Computed values

At the r2SCAN with HSE06 band edges level, F vacancy in SrCuTeF in P4/nmm (in the growth that favours it most) shows a defect formation energy E^f for a mid-gap Fermi level of 2.18 eV.
At the r2SCAN with HSE06 band edges level, H in an interstitial position in LaSiP3 in P2_1/c (growth conditions most conducive to defect formation) shows a defect formation energy E^f for a mid-gap Fermi level of 1.11 eV.
At the r2SCAN with HSE06 band edges level, the H self-interstitial in CsMgH3 in R-3m (at the chemical potentials of the host's decomposition phases) shows a defect formation energy E^f for a mid-gap Fermi level of 0.81 eV.
According to r2SCAN with HSE06 band edges, a La-for-Ca substitution in ordered Sr0.75Ca0.25O in Cmmm (growth conditions most conducive to defect formation) (remark: further charges may be stable) has a defect formation energy E^f for a mid-gap Fermi level of -1.76 eV.
At the r2SCAN with HSE06 band edges level, interstitial H in Al2O3 in Pna21 (in the growth that favours it most) shows a defect formation energy E^f for a mid-gap Fermi level of 1.16 eV.
At the r2SCAN with HSE06 band edges level, a Li-for-Sr substitution in SrGaTaO5 in C2/c (growth conditions most conducive to defect formation) shows a defect formation energy E^f for a mid-gap Fermi level of 1.26 eV.
At the r2SCAN with HSE06 band edges level, N on S's site in ZnInPS in R3m (in the growth that favours it most) shows a defect formation energy E^f for a mid-gap Fermi level of 1.62 eV.
At the r2SCAN+rVV10 with HSE06 band edges level, F on Se's site in Hg3Se2Cl2 in I213 (in the growth that favours it most) shows a defect formation energy E^f for a mid-gap Fermi level of 0.67 eV.
According to r2SCAN with HSE06 band edges, the K vacancy in wadeite (K2ZrSi3O9) (growth conditions most conducive to defect formation) (remark: further charges may be stable) has a defect formation energy E^f for a mid-gap Fermi level of 0.12 eV.
At the r2SCAN+rVV10 with HSE06 band edges level, a F-for-Se substitution in Ag2In2Se3S in C2 (2a (0, 0.76, 0), allowed μi giving the lowest defect ΔHf) shows a defect formation energy E^f for a mid-gap Fermi level of 1.08 eV.
According to r2SCAN with HSE06 band edges, Li in an interstitial position in rutile SnO2 in P4_2/mnm (growth conditions most conducive to defect formation) has a defect formation energy E^f for a mid-gap Fermi level of -0.95 eV.
At the r2SCAN with HSE06 band edges level, interstitial Mg in ceria (CeO2) in Fm-3m (in the growth that favours it most) (remark: further charges may be stable) shows a defect formation energy E^f for a mid-gap Fermi level of 0.92 eV.
According to r2SCAN+rVV10 with HSE06 band edges, a Sn antisite on the S site in HfSnS3 in Pnma (Wyckoff 4c, x = 0.17, y = 0.25, z = 0.49, in the chemical potential limit that most favors the defect) (remark: further charges may be stable) has a defect formation energy E^f for a mid-gap Fermi level of 2.60 eV.
At the r2SCAN with HSE06 band edges level, interstitial Li in ZnO in P63mc (in the growth that favours it most) shows a defect formation energy E^f for a mid-gap Fermi level of -0.51 eV.
According to r2SCAN+rVV10 with HSE06 band edges, a Te-for-I substitution in Rb2K2OI2 in I4/mmm (growth conditions most conducive to defect formation) (remark: further charges may be stable) has a defect formation energy E^f for a mid-gap Fermi level of 0.39 eV.
According to r2SCAN with HSE06 band edges, the K self-interstitial in KH in Fm-3m (at the chemical potentials of the host's decomposition phases) has a defect formation energy E^f for a mid-gap Fermi level of 1.15 eV.
At the r2SCAN with HSE06 band edges level, a F-for-O substitution in Rb2TbYO4 in P-3m1 (Wyckoff position 2d (1/3, 2/3, 0.91), most favorable growth conditions for the defect) (remark: further charges may be stable) shows a defect formation energy E^f for a mid-gap Fermi level of 0.07 eV.
At the r2SCAN+rVV10 with HSE06 band edges level, N vacancy in BN in P63/mmc (in the growth that favours it most) (remark: The perfect crystal gains by a distortion that a defect or a carrier set off in another calculation, so it is probably unstable at 0 K, and these numbers are for the undistorted form; From another starting structure this defect rearranged the whole cell, so a lower form exists, its energies are upper limits, and its levels may be wrong) shows a defect formation energy E^f for a mid-gap Fermi level of 4.92 eV.
According to r2SCAN with HSE06 band edges, Li in an interstitial position in Nd(IO3)3 in P2_1/c (at the chemical potentials of the host's decomposition phases) (remark: further charges may be stable) has a defect formation energy E^f for a mid-gap Fermi level of 1.18 eV.
At the r2SCAN with HSE06 band edges level, interstitial Mn in K3MnCrO8 in R3m (in equilibrium with the phases into which the crystal would decompose) (remark: further charges may be stable) shows a defect formation energy E^f for a mid-gap Fermi level of 2.98 eV.
According to r2SCAN with HSE06 band edges, the Ca vacancy in orthorhombic perovskite CaTiO3 (growth conditions most conducive to defect formation) (remark: By its imaginary polar vibration the perfect crystal would distort at 0 K, and these numbers are for the undistorted form) has a defect formation energy E^f for a mid-gap Fermi level of 1.51 eV.
According to r2SCAN with HSE06 band edges, the In self-interstitial in In2S3 in I4_1/amd (growth conditions most conducive to defect formation) (remark: further charges may be stable) has a defect formation energy E^f for a mid-gap Fermi level of -1.94 eV.
According to r2SCAN+rVV10 with HSE06 band edges, interstitial H in CsSbH2Cl8 in P-1 (in equilibrium with the phases into which the crystal would decompose) has a defect formation energy E^f for a mid-gap Fermi level of 0.31 eV.
According to r2SCAN with HSE06 band edges, a Si-for-B substitution in BiBO3 in P2_1/c (growth conditions most conducive to defect formation) has a defect formation energy E^f for a mid-gap Fermi level of 1.50 eV.
According to r2SCAN with HSE06 band edges, H in an interstitial position in CaY2ZrO6 in R3 (growth conditions most conducive to defect formation) has a defect formation energy E^f for a mid-gap Fermi level of 1.07 eV.
At the r2SCAN with HSE06 band edges level, a P-for-N substitution in BeCN2 in I-42d (at the chemical potentials of the host's decomposition phases) (remark: further charges may be stable) shows a defect formation energy E^f for a mid-gap Fermi level of 6.17 eV.
At the r2SCAN with HSE06 band edges level, a Sb-for-Si substitution in α-Si3N4 (Wyckoff 6c, x = 0.08, y = 0.51, z = 0, in the chemical potential limit that most favors the defect) shows a defect formation energy E^f for a mid-gap Fermi level of 4.98 eV.
At the r2SCAN with HSE06 band edges level, a Mg-for-Al substitution in GaAl2N3 in Cc (4a (0, 0.25, 0.5), allowed μi giving the lowest defect ΔHf) (remark: further charges may be stable) shows a defect formation energy E^f for a mid-gap Fermi level of 0.98 eV.
At the r2SCAN with HSE06 band edges level, B on Al's site in PKU-5 (Al4B6O15) (site 3a at 0 0 0, in the growth that favours it most) shows a defect formation energy E^f for a mid-gap Fermi level of 2.31 eV.
According to r2SCAN with HSE06 band edges, a Cu antisite on the Ho site in HoCuS2 in Pnma (growth conditions most conducive to defect formation) (remark: further charges may be stable) has a defect formation energy E^f for a mid-gap Fermi level of 0.15 eV.
At the r2SCAN with HSE06 band edges level, O vacancy in Lu3Al5O12 in Ia-3d (in the growth that favours it most) (remark: further charges may be stable) shows a defect formation energy E^f for a mid-gap Fermi level of 0.66 eV.
According to r2SCAN+rVV10 with HSE06 band edges, F on O's site in Te2SeO7 in Pmn21 (site 2a at 0 0.1 0.13, in equilibrium with the phases into which the crystal would decompose) has a defect formation energy E^f for a mid-gap Fermi level of 0.13 eV.